- La2Pt4In3Si (space group P-4m2, #115): r2SCAN unit cell volume (Z = 1) 218.4 Å³